| Crystal | Space group | Case | Method | Remark | Result |
|---|---|---|---|---|---|
| InSr | Fdd2 | holes in the valence band | HSE06 + spin-orbit coupling | - | absolute Seebeck coefficient S(T = 600 K) at doping level N = 1e+18 cm⁻³ -65 μV K⁻¹; absolute Seebeck coefficient S(T = 600 K) at doping level N = 1e+19 cm⁻³ -63 μV K⁻¹; absolute Seebeck coefficient S(T = 600 K) at doping level N = 1e+20 cm⁻³ -46 μV K⁻¹; absolute Seebeck coefficient S(T = 600 K) at doping level N = 1e+21 cm⁻³ 67 μV K⁻¹ |
| In7GeIrO8 | F-43m | electrons | r2SCAN + spin-orbit coupling | The undoped crystal's own electrons and holes change the coefficient by 10 μV/K or more up to 10¹⁸ per cm³ at 900 K, and the second set's often at heavier doping and lower temperature too. Those values hang on the gap, and on giving electrons and holes the same relaxation time. r2SCAN usually makes a gap too narrow. HSE06 gives these bands a gap of 1.29 eV | absolute Seebeck coefficient S(T = 600 K) at doping level N = 1e+18 cm⁻³ -325 μV K⁻¹; absolute Seebeck coefficient S(T = 600 K) at doping level N = 1e+19 cm⁻³ -151 μV K⁻¹; absolute Seebeck coefficient S(T = 600 K) at doping level N = 1e+20 cm⁻³ -51 μV K⁻¹ |
| scandium(III) molybdate | Pbcn | CB electrons | DFT-HSE06 | - | absolute Seebeck coefficient S(T = 600 K) at doping level N = 1e+18 cm⁻³ -686 μV K⁻¹; absolute Seebeck coefficient S(T = 600 K) at doping level N = 1e+19 cm⁻³ -488 μV K⁻¹; absolute Seebeck coefficient S(T = 600 K) at doping level N = 1e+20 cm⁻³ -291 μV K⁻¹; absolute Seebeck coefficient S(T = 600 K) at doping level N = 1e+21 cm⁻³ -108 μV K⁻¹ |
| M'-LuTaO4 | P2/c | electrons | HSE06 + spin-orbit coupling | - | absolute Seebeck coefficient S(T = 600 K) at doping level N = 1e+18 cm⁻³ -744 μV K⁻¹; absolute Seebeck coefficient S(T = 600 K) at doping level N = 1e+19 cm⁻³ -546 μV K⁻¹; absolute Seebeck coefficient S(T = 600 K) at doping level N = 1e+20 cm⁻³ -349 μV K⁻¹; absolute Seebeck coefficient S(T = 600 K) at doping level N = 1e+21 cm⁻³ -164 μV K⁻¹ |
| SrMgSi | Pnma | electrons | r2SCAN + spin-orbit coupling | The undoped crystal's own electrons and holes change the coefficient by 10 μV/K or more up to 10¹⁸ per cm³ at 300 K, up to 10¹⁹ at 600 K and up to 10²⁰ at 900 K, and the second set's often at heavier doping and lower temperature too. Those values hang on the gap, and on giving electrons and holes the same relaxation time. r2SCAN usually makes a gap too narrow. HSE06 gives these bands a gap of 0.35 eV | absolute Seebeck coefficient S(T = 600 K) at doping level N = 1e+18 cm⁻³ -113 μV K⁻¹; absolute Seebeck coefficient S(T = 600 K) at doping level N = 1e+19 cm⁻³ -261 μV K⁻¹; absolute Seebeck coefficient S(T = 600 K) at doping level N = 1e+20 cm⁻³ -181 μV K⁻¹; absolute Seebeck coefficient S(T = 600 K) at doping level N = 1e+21 cm⁻³ -98 μV K⁻¹ |
| Al2MgCa4Si3O14 | P1 | CB electrons | HSE06 + spin-orbit coupling | - | absolute Seebeck coefficient S(T = 600 K) at doping level N = 1e+18 cm⁻³ -486 μV K⁻¹; absolute Seebeck coefficient S(T = 600 K) at doping level N = 1e+19 cm⁻³ -291 μV K⁻¹; absolute Seebeck coefficient S(T = 600 K) at doping level N = 1e+20 cm⁻³ -119 μV K⁻¹ |
| hafnium sulphate | Pnma | CB electrons | r2SCAN + spin-orbit coupling | - | absolute Seebeck coefficient S(T = 600 K) at doping level N = 1e+18 cm⁻³ -722 μV K⁻¹; absolute Seebeck coefficient S(T = 600 K) at doping level N = 1e+19 cm⁻³ -523 μV K⁻¹; absolute Seebeck coefficient S(T = 600 K) at doping level N = 1e+20 cm⁻³ -325 μV K⁻¹; absolute Seebeck coefficient S(T = 600 K) at doping level N = 1e+21 cm⁻³ -131 μV K⁻¹ |
| Sn(BF4)2 | C2/m | electrons | HSE06 + spin-orbit coupling | - | absolute Seebeck coefficient S(T = 600 K) at doping level N = 1e+18 cm⁻³ -625 μV K⁻¹; absolute Seebeck coefficient S(T = 600 K) at doping level N = 1e+19 cm⁻³ -427 μV K⁻¹; absolute Seebeck coefficient S(T = 600 K) at doping level N = 1e+20 cm⁻³ -235 μV K⁻¹; absolute Seebeck coefficient S(T = 600 K) at doping level N = 1e+21 cm⁻³ -83 μV K⁻¹ |
| terbium monoarsenide | Fm-3m | holes in the valence band | DFT-HSE06 | - | absolute Seebeck coefficient S(T = 600 K) at doping level N = 1e+18 cm⁻³ -10 μV K⁻¹; absolute Seebeck coefficient S(T = 600 K) at doping level N = 1e+19 cm⁻³ -10 μV K⁻¹; absolute Seebeck coefficient S(T = 600 K) at doping level N = 1e+20 cm⁻³ -7 μV K⁻¹; absolute Seebeck coefficient S(T = 600 K) at doping level N = 1e+21 cm⁻³ 24 μV K⁻¹ |
| AuPb2I7 | P-1 | CB electrons | r2SCAN + spin-orbit coupling | The undoped crystal's own electrons and holes change the coefficient by 10 μV/K or more up to 10¹⁹ per cm³ at 900 K, and the second set's often at heavier doping and lower temperature too. Those values hang on the gap, and on giving electrons and holes the same relaxation time. r2SCAN usually makes a gap too narrow. HSE06 gives these bands a gap of 1.29 eV | absolute Seebeck coefficient S(T = 600 K) at doping level N = 1e+18 cm⁻³ -688 μV K⁻¹; absolute Seebeck coefficient S(T = 600 K) at doping level N = 1e+19 cm⁻³ -495 μV K⁻¹; absolute Seebeck coefficient S(T = 600 K) at doping level N = 1e+20 cm⁻³ -297 μV K⁻¹; absolute Seebeck coefficient S(T = 600 K) at doping level N = 1e+21 cm⁻³ -94 μV K⁻¹ |
| monoclinic InKRb2F6 | - | CB electrons | HSE06 + spin-orbit coupling | - | absolute Seebeck coefficient S(T = 600 K) at doping level N = 1e+18 cm⁻³ -508 μV K⁻¹; absolute Seebeck coefficient S(T = 600 K) at doping level N = 1e+19 cm⁻³ -312 μV K⁻¹; absolute Seebeck coefficient S(T = 600 K) at doping level N = 1e+20 cm⁻³ -135 μV K⁻¹ |
| CuMg2InS4 | I-42m | holes | r2SCAN + spin-orbit coupling | - | absolute Seebeck coefficient S(T = 600 K) at doping level N = 1e+18 cm⁻³ 815 μV K⁻¹; absolute Seebeck coefficient S(T = 600 K) at doping level N = 1e+19 cm⁻³ 617 μV K⁻¹; absolute Seebeck coefficient S(T = 600 K) at doping level N = 1e+20 cm⁻³ 419 μV K⁻¹; absolute Seebeck coefficient S(T = 600 K) at doping level N = 1e+21 cm⁻³ 224 μV K⁻¹ |
| Mg6TiO8 | Fm-3m | electrons | r2SCAN + spin-orbit coupling | - | absolute Seebeck coefficient S(T = 600 K) at doping level N = 1e+18 cm⁻³ -847 μV K⁻¹; absolute Seebeck coefficient S(T = 600 K) at doping level N = 1e+19 cm⁻³ -649 μV K⁻¹; absolute Seebeck coefficient S(T = 600 K) at doping level N = 1e+20 cm⁻³ -450 μV K⁻¹; absolute Seebeck coefficient S(T = 600 K) at doping level N = 1e+21 cm⁻³ -252 μV K⁻¹ |
| wurtzite-stannite ZnAg2GeS4 | - | holes in the valence band | HSE06 + spin-orbit coupling | - | absolute Seebeck coefficient S(T = 600 K) at doping level N = 1e+18 cm⁻³ 635 μV K⁻¹; absolute Seebeck coefficient S(T = 600 K) at doping level N = 1e+19 cm⁻³ 438 μV K⁻¹; absolute Seebeck coefficient S(T = 600 K) at doping level N = 1e+20 cm⁻³ 250 μV K⁻¹; absolute Seebeck coefficient S(T = 600 K) at doping level N = 1e+21 cm⁻³ 108 μV K⁻¹ |
| Pd2Ni2TiZrHfAs4 | Pm | holes in the valence band | HSE06 + spin-orbit coupling | - | absolute Seebeck coefficient S(T = 600 K) at doping level N = 1e+18 cm⁻³ -3 μV K⁻¹; absolute Seebeck coefficient S(T = 600 K) at doping level N = 1e+19 cm⁻³ -2 μV K⁻¹; absolute Seebeck coefficient S(T = 600 K) at doping level N = 1e+20 cm⁻³ 9 μV K⁻¹; absolute Seebeck coefficient S(T = 600 K) at doping level N = 1e+21 cm⁻³ 45 μV K⁻¹ |
| ZnCdMg14O16 | Pmmm | CB electrons | r2SCAN + spin-orbit coupling | - | absolute Seebeck coefficient S(T = 600 K) at doping level N = 1e+18 cm⁻³ -453 μV K⁻¹; absolute Seebeck coefficient S(T = 600 K) at doping level N = 1e+19 cm⁻³ -259 μV K⁻¹; absolute Seebeck coefficient S(T = 600 K) at doping level N = 1e+20 cm⁻³ -97 μV K⁻¹ |
| TmO2H2Cl | P2_1/m | holes in the valence band | DFT-HSE06 | - | absolute Seebeck coefficient S(T = 600 K) at doping level N = 1e+18 cm⁻³ 693 μV K⁻¹; absolute Seebeck coefficient S(T = 600 K) at doping level N = 1e+19 cm⁻³ 495 μV K⁻¹; absolute Seebeck coefficient S(T = 600 K) at doping level N = 1e+20 cm⁻³ 301 μV K⁻¹; absolute Seebeck coefficient S(T = 600 K) at doping level N = 1e+21 cm⁻³ 136 μV K⁻¹ |
| potassium hexacyanoplatinate | P-31m | CB electrons | r2SCAN + spin-orbit coupling | The electrons are so heavy that they may hop rather than move in bands, which the calculation assumes | absolute Seebeck coefficient S(T = 600 K) at doping level N = 1e+18 cm⁻³ -790 μV K⁻¹; absolute Seebeck coefficient S(T = 600 K) at doping level N = 1e+19 cm⁻³ -591 μV K⁻¹; absolute Seebeck coefficient S(T = 600 K) at doping level N = 1e+20 cm⁻³ -392 μV K⁻¹; absolute Seebeck coefficient S(T = 600 K) at doping level N = 1e+21 cm⁻³ -189 μV K⁻¹ |
| Ag2B2Se3S | C2 | CB electrons | HSE06 + spin-orbit coupling | - | absolute Seebeck coefficient S(T = 600 K) at doping level N = 1e+18 cm⁻³ -441 μV K⁻¹; absolute Seebeck coefficient S(T = 600 K) at doping level N = 1e+19 cm⁻³ -249 μV K⁻¹; absolute Seebeck coefficient S(T = 600 K) at doping level N = 1e+20 cm⁻³ -97 μV K⁻¹ |
| Sr2ScGaO5 | Ima2 | holes | HSE06 + spin-orbit coupling | - | absolute Seebeck coefficient S(T = 600 K) at doping level N = 1e+18 cm⁻³ 699 μV K⁻¹; absolute Seebeck coefficient S(T = 600 K) at doping level N = 1e+19 cm⁻³ 501 μV K⁻¹; absolute Seebeck coefficient S(T = 600 K) at doping level N = 1e+20 cm⁻³ 304 μV K⁻¹; absolute Seebeck coefficient S(T = 600 K) at doping level N = 1e+21 cm⁻³ 119 μV K⁻¹ |
| wurtzite gallium monophosphide | - | holes in the valence band | r2SCAN + spin-orbit coupling | - | absolute Seebeck coefficient S(T = 600 K) at doping level N = 1e+18 cm⁻³ 581 μV K⁻¹; absolute Seebeck coefficient S(T = 600 K) at doping level N = 1e+19 cm⁻³ 384 μV K⁻¹; absolute Seebeck coefficient S(T = 600 K) at doping level N = 1e+20 cm⁻³ 199 μV K⁻¹; absolute Seebeck coefficient S(T = 600 K) at doping level N = 1e+21 cm⁻³ 73 μV K⁻¹ |
| Cd2Hg2MgTe5 | I-4m2 | CB electrons | HSE06 + spin-orbit coupling | - | absolute Seebeck coefficient S(T = 600 K) at doping level N = 1e+18 cm⁻³ -273 μV K⁻¹; absolute Seebeck coefficient S(T = 600 K) at doping level N = 1e+19 cm⁻³ -113 μV K⁻¹ |
| NaTbSe2 | R-3m | holes | r2SCAN + spin-orbit coupling | - | absolute Seebeck coefficient S(T = 600 K) at doping level N = 1e+18 cm⁻³ 607 μV K⁻¹; absolute Seebeck coefficient S(T = 600 K) at doping level N = 1e+19 cm⁻³ 411 μV K⁻¹; absolute Seebeck coefficient S(T = 600 K) at doping level N = 1e+20 cm⁻³ 231 μV K⁻¹; absolute Seebeck coefficient S(T = 600 K) at doping level N = 1e+21 cm⁻³ 89 μV K⁻¹ |
| GeF3 | Fm-3m | holes in the valence band | r2SCAN + spin-orbit coupling | - | absolute Seebeck coefficient S(T = 600 K) at doping level N = 1e+18 cm⁻³ 766 μV K⁻¹; absolute Seebeck coefficient S(T = 600 K) at doping level N = 1e+19 cm⁻³ 567 μV K⁻¹; absolute Seebeck coefficient S(T = 600 K) at doping level N = 1e+20 cm⁻³ 368 μV K⁻¹; absolute Seebeck coefficient S(T = 600 K) at doping level N = 1e+21 cm⁻³ 167 μV K⁻¹ |